Task: estimate the r²SCAN+rVV10 result for BaBiPt (space group P-6m2).
Answer: least plasma energy over polarisations 2.32 eV, share of sunlight that a flat surface absorbs 54 % and mean absorption of a small sphere in water from 400 to 700 nm 21.8 μm² per μm³

Task: estimate the r²SCAN, from the optical spectrum result for AsS2Sc3 (space group Immm).
Answer: plasma energy of the free electrons 5.30 eV